DFT results

grossular garnet Ca₃Al₂Si₃O₁₂ was studied in r²SCAN, where its static dielectric constant ε0 equals 9. In experiments on it, the static permittivity is 7.6 (grossularite garnet).

Within r2SCAN with HSE06 band edges, a Co/InAlP₂(001) stack (remark: this method failed a lab check: a barrier's change between two contacts on one III–V crystal; this method failed a lab check: a barrier's change between two nitrides or other such compounds on Si or Ge) is found to have a φBn of 1.11 eV and a φBp of 1.12 eV.

Ag₅AuF₈ (I4̄, No. 82) was studied in r²SCAN, where its maximum longitudinal piezoelectric coefficient e33* equals 0.20 C m⁻², its maximum d33 over all directions equals 15.3 pC/N, its largest shear piezoelectric strain coefficient equals 36.0 pC/N, its absolute value of the hydrostatic piezoelectric charge coefficient equals 0.0 pC/N, its longitudinal g_max equals 162 mV m/N and its square of the maximum thickness-mode electromechanical coupling factor equals 0.8 %.

PbZn₃Se₂Te₂ (Cm, No. 8) was studied in MS0, where its hole eff. mass (directional harmonic avg.) equals 0.489 m0.

Within HSE, a cubic tin tungstate(110) slab (outermost layer SnO, subsurface O, from the bulk band edges) is found to have a conduction band minimum below the vacuum level of 2.4 eV.

MgGaAlTeSe₃ (P1, No. 1) (at 600 K) was studied in r2SCAN+rVV10, where its median phonon MFP for thermal transport equals 44 nm, its median speed of heat-carrying phonons equals 2.2 km s⁻¹ and its thermal-conductivity-weighted median phonon lifetime equals 18 ps.

Within r²SCAN, Mg3TeSe2 (Immm) (+1% biaxial strain in the (010) plane) is found to have a V/N of 23 Å³/atom.

Bi₂TeS₅ (Cmcm, No. 63) was studied in r2SCAN+D4, where its formation energy from the elements equals -0.2 eV/atom.

Cu2Sb (P4/nmm) was studied in r²SCAN, where its σ_abs/V for a small spherical nanoparticle in water at λ = 400–700 nm equals 14 μm²/μm³ and its σ_abs/V for a small spherical nanoparticle in water at λ = 700–1350 nm equals 6.0 μm²/μm³.

C12H26Br2CaN6O8 (P-1) was studied in r2SCAN+rVV10, where its electric field gradient Vzz at Ca equals 2.21 ×10²¹ V/m², its EFG asymmetry parameter η at the Ca site equals 0.98, its magnitude of the Ca quadrupole coupling constant equals 2.18 MHz, its max. NQR freq. (Ca) equals 0.419 MHz, its electric field gradient Vzz at Br equals -5.02 ×10²¹ V/m² and its EFG asymmetry parameter η at the Br site equals 0.58.

Within r2SCAN+U, K3Cu2NiF9 (C2) is found to have a ⟨q_Bader⟩(K) of 0.90 e, a ⟨q_Bader⟩(Cu) of 1.44 e, a ⟨q_Bader⟩(Ni) of 1.49 e and a ⟨q_Bader⟩(F) of -0.79 e.

Within GGA-PBEsol, LiTaIrGa (F4̄3m, No. 216) is found to have a lowest ω_opt(Γ) (< 0 if imaginary) of 170.6 cm-1, an average high-frequency dielectric constant of 20.18, a long-wavelength index of refraction (isotropic average) of 4.493 and an extraordinary minus ordinary refractive index of 0.000.

Within r²SCAN, calcium zinc oxysulfide (P6₃mc, No. 186) (at 300 K) is found to have an intragranular κ_lat along the a axis (grain size 100 nm) of 5.5 W/m-K, a b-axis lattice thermal conductivity of a single 100 nm grain of 5.5 W/m-K and a κL along c in a single 100 nm grain of 3.2 W/m-K.

Within r2SCAN+rVV10, Zr₅Te₈ (C2/m, No. 12) is found to have an unscreened plasma frequency of 2.20 eV, a root-mean-square Fermi velocity of 3.53 ×10⁵ m/s, a ρλ of 37.4 ×10⁻¹⁶ Ω m², a smallest principal plasma frequency of 1.23 eV, a maximum plasma energy ħω_p of 2.56 eV and an electrical resistivity times electron mean free path (ρ·λ) for transport along the best axis of 27.5 ×10⁻¹⁶ Ω m².

Within r²SCAN, Y2SnS (R-3m) (on the lattice of Y2GeS) is found to have a density of states N(E) averaged over approximately EF ± 0.2 eV of 0.377 states/eV per atom and an average Fermi velocity of 4.440 10⁵ m/s.

an yttrium tetraboride(221) slab (P4/mbm, No. 127) was studied in r²SCAN, where its surface energy σ equals 2.0 J m⁻².

Ca2ScN3 (Immm) was studied in rSCAN, where its theoretical bandgap equals 0.0 eV.

Within r²SCAN, brannerite-type zinc metavanadate is found to have a theoretical bandgap volume deformation potential αV of 3.29 eV and a theoretical dE_g^dir/d ln V of 2.99 eV.

Within r²SCAN, NiRh₄Pd (P4/mmm, No. 123) is found to have an occupation n_3d per Ni atom of 8.7, a centre of gravity of the occupied Ni 3d states with respect to the Fermi energy of -2.22 eV, an occupation n_4d per Rh atom of 8.2, a centre of gravity of the occupied Rh 4d states with respect to the Fermi energy of -2.96 eV, an occupation n_4d per Pd atom of 9.2 and a centre of gravity of the occupied Pd 4d states with respect to the Fermi energy of -3.17 eV.

CeTl₂Sn (P4/mmm, No. 123) was studied in r²SCAN, where its Ce 5d PDOS at EF (states/eV/Ce atom) equals 0.51, its Ce 4f PDOS at EF (states/eV/Ce atom) equals 0.98, its Tl 6s PDOS at EF (states/eV/Tl atom) equals 0.082, its Tl 6p PDOS at EF (states/eV/Tl atom) equals 0.32, its Sn 5s PDOS at EF (states/eV/Sn atom) equals 0.058 and its Sn 5p PDOS at EF (states/eV/Sn atom) equals 0.35.

Ac₄Ir₂Se (R3̄m, No. 166) was studied in r2SCAN+rVV10, where its LSPR quality factor −ε′/ε″ (λ = 633 nm) equals 0.18, its opaque-surface solar absorptance α_sol equals 51 %, its light transmittance τv of a 10 nm layer equals 46 %, its energy width ΔE of the hyperbolic window equals 0.00 eV and its absorptive part ε2 of the interband dielectric function averaged from 800 to 2500 nm equals 33.

CoIrGe2 (Pmn21) was studied in GGA-PBEsol, where its density of states N(E) averaged over approximately EF ± 0.4 eV equals 0.764 states/eV per atom, its isotropic shear modulus μ (Hill approximation) equals 56.48 GPa, its isotropic Young's modulus in the Voigt–Reuss–Hill (VRH) scheme equals 152.5 GPa, its highest zone-center phonon frequency of the computed cell equals 288.2 cm-1, its alloy formation enthalpy from the Pnma parent compounds CoGe and IrGe equals 15.17 meV/atom and its ν_VRH equals 0.350.

InGa₆P₇ (R3m, No. 160) was studied in r²SCAN, where its hole eff. mass (directional harmonic avg.) equals 0.336 m0.

CsK₂YNb₂O₈ (P3m1, No. 156) was studied in r²SCAN, where its V/N equals 19 Å³/atom.